Simulation summary

- LiSrAs [Pnma], holes: HSE06 + SOC Seebeck coefficient at 600 K (doping 1e+18 per cm³) 522 μV/K, Seebeck coefficient at 600 K (doping 1e+19 per cm³) 328 μV/K, Seebeck coefficient at 600 K (doping 1e+20 per cm³) 162 μV/K, Seebeck coefficient at 600 K (doping 1e+21 per cm³) 64 μV/K
- CdZn4Se5 [I-4m2], holes: HSE06 + SOC Seebeck coefficient at 600 K (doping 1e+18 per cm³) 593 μV/K, Seebeck coefficient at 600 K (doping 1e+19 per cm³) 396 μV/K, Seebeck coefficient at 600 K (doping 1e+20 per cm³) 209 μV/K, Seebeck coefficient at 600 K (doping 1e+21 per cm³) 75 μV/K